K3NaS4O10 (Pm) was studied in r2SCAN, where its unit-cell volume equals 294.8 Å³ and its number of formula units Z equals 1.

Y3Te2 (C2/m, No. 12) was studied in r2SCAN+rVV10, where its unit cell volume equals 620.6 Å³ and its number of atoms in the cell equals 20.

Within GFN1-xTB (tight binding), GeSi11 (Cm, No. 8) is found to have a unit cell volume (24 atoms) of 531.9 Å³.

Within PET-OMat-S (machine-learned potential), MnCu2Ni (P4/mmm) is found to have a unit cell volume (Z = 1) of 48.33 Å³.

Within PBEsol, SnSiGe2 (P-4m2, No. 115) is found to have a unit cell volume of 98.85 Å³ and a number of formula units Z of 1.

Sn2ZnNa2S6 (Fdd2, No. 43) was studied in HSE06+D3, where its unit cell volume (88 atoms) equals 2127 Å³ and its volume per atom equals 24.17 Å³.

Hf4RhCu (P4/mmm) was studied in r2SCAN, where its unit cell volume equals 111.9 Å³ and its number of formula units Z equals 1.

Within r2SCANh, MgTiN2 (R-3m) is found to have a cell volume V (hexagonal axes) of 116.4 Å³, a number of atoms in the cell of 12 and a volume per atom of 9.700 Å³.

Within r2SCAN+rVV10, Sr4LaTe5 (I4/m) is found to have a unit-cell volume (20 atoms) of 720.2 Å³ and a volume per atom of 36.01 Å³.

Within r2SCAN, Os2SrP2 (I4/mmm, No. 139) is found to have a volume of the unit cell of 186.9 Å³ and a number of atoms in the cell of 10.

lithium iron phosphate (Pnma, No. 62) was studied in rVV10, where its volume of the conventional unit cell (28 atoms) equals 295.4 Å³.

Within PBE, TiCo (Pm-3m, No. 221) is found to have a cell volume of 26.76 Å³ and a number of formula units Z of 1.

Si2CO6 (C222, No. 21) was studied in SevenNet-0+D3(BJ) (machine-learned potential), where its unit-cell volume equals 211.0 Å³ and its number of formula units Z equals 2.

Os4Al13 (C2/m, No. 12) was studied in PET-OMAD-S (machine-learned potential), where its unit cell volume (Z = 2) equals 517.3 Å³ and its volume per atom equals 15.22 Å³.

Within optB88-vdW, As2SnSe5 (P1, No. 1) is found to have a unit cell volume of 249.7 Å³, a number of atoms in the cell of 8 and a volume per atom of 31.21 Å³.

Cs5HBr4 (I4/m, No. 87) was studied in PBEsol, where its volume of the unit cell (Z = 2) equals 880.5 Å³.

Within PET-MAD-S 1.6 (machine-learned potential), alpha-cristobalite silica is found to have a unit-cell volume of 172.4 Å³ and a number of formula units Z of 4.

Within PET-MAD-S 1.6+D3(BJ) (machine-learned potential), AsFCl2 (Cm, No. 8) (remark: doubtful: it relaxed to a cell whose proportions differ from the given one's by over 8%) is found to have a unit cell volume (Z = 2) of 209.7 Å³.

C9Cl5N (P-1, No. 2) was studied in HSE06+D3, where its unit cell volume (Z = 2) equals 552.7 Å³.

PdMgF6 (R-3, No. 148) was studied in r2SCAN, where its volume of the unit cell (hexagonal axes) equals 287.8 Å³, its number of atoms in the cell equals 24 and its volume per atom equals 11.99 Å³.

Within PBE+U, Mn3YNaO8 (P3m1, No. 156) is found to have a volume of the unit cell (Z = 1) of 152.6 Å³.

Within HSE06, NiCuRu4 (P3m1, No. 156) is found to have a unit cell volume of 76.52 Å³ and a number of formula units Z of 1.

Within r2SCAN, Rh2Ru4Li3Si3 (I4/mmm, No. 139) is found to have a unit cell volume of 286.3 Å³, a number of atoms in the cell of 24 and a volume per atom of 11.93 Å³.

Hf3Pb2CN (R3m) was studied in r2SCAN, where its conventional cell volume (hexagonal axes) equals 400.5 Å³, its number of atoms in the cell equals 21 and its volume per atom equals 19.07 Å³.